First-principles data

Ca₃Ho₃MnBi₂ in P6̄2m; r2SCAN; conventional cell volume: 274.2 Å³; number of formula units Z: 1; volume per atom: 30.47 Å³
La₅Ni₂B₂N₅ in I4/mmm; r2SCAN; conventional cell volume (Z = 2): 430.1 Å³
TaNb₂Si₂ in P4/mbm; PET-OMat-S (machine-learned potential); conventional cell volume: 160.1 Å³; number of atoms in the cell: 10; volume per atom: 16.01 Å³
zirconium orthogermanate in Cmmm; SevenNet-0 (machine-learned potential); conventional cell volume: 138.0 Å³; number of atoms in the cell: 12
WTaRh3Al7 in P312; PBE; conventional cell volume (Z = 1): 183.1 Å³
Fe₄CuP in P3̄m1; r2SCAN; conventional cell volume (Z = 1): 68.58 Å³; volume per atom: 11.43 Å³
LaRh5Si3 in Cmcm; r2SCAN; conventional cell volume (Z = 4): 588.6 Å³; volume per atom: 16.35 Å³
CGe₃Si in Imm2; HSE06; conventional cell volume: 350.4 Å³; number of atoms in the cell: 20
MgCd3TeSe3 in R3m; SCAN; conventional cell volume (hexagonal axes): 705.8 Å³; number of atoms in the cell: 24
AgTe₂ in C2/c; PBEsol; conventional cell volume (24 atoms): 619.7 Å³; volume per atom: 25.82 Å³
Al₂WN₄ in R3̄; r2SCAN; conventional cell volume (hexagonal axes, Z = 18): 1639 Å³; volume per atom: 13.01 Å³
monoclinic zinc tungsten oxide; vdW-DF3-opt2; conventional cell volume (12 atoms): 132.7 Å³; volume per atom: 11.06 Å³
MgZn₄Se₅ in P3m1; r2SCAN; conventional cell volume: 468.6 Å³; number of formula units Z: 2
AgHg₂GaS₄ in Pmn2₁; r2SCAN; conventional cell volume (Z = 2): 379.8 Å³
Y2NiC2 in I4/mmm; r2SCAN; conventional cell volume (Z = 2): 158.2 Å³
Zr₃PdGa₃ in Cmcm; r2SCAN; conventional cell volume (Z = 4): 515.5 Å³
MnHfSb₂ in P3̄m1; PBEsol; conventional cell volume (4 atoms): 85.54 Å³
RbK2P in Fm-3m; r²SCAN+D3(BJ); conventional cell volume: 488.6 Å³; number of atoms in the cell: 16
FePd6Au in P4/mmm; r2SCAN; conventional cell volume (8 atoms): 119.7 Å³
Li₂Pt₃B in P4₃32; vdW-DF-cx; conventional cell volume: 312.2 Å³; number of formula units Z: 4
Ga5AlAs6 in P3m1; SevenNet-0+D3(BJ) (machine-learned potential); conventional cell volume: 274.9 Å³; number of formula units Z: 1
CuAl7 in Cmmm; r2SCAN; conventional cell volume (16 atoms): 245.2 Å³
CsK3RbF5 in Cm; PET-MAD-S 1.6+D3(BJ) (machine-learned potential); conventional cell volume (20 atoms): 414.1 Å³
HfZr₅GaBi₂ in Amm2; PET-OMAD-S (machine-learned potential); conventional cell volume: 396.3 Å³; number of atoms in the cell: 18; volume per atom: 22.02 Å³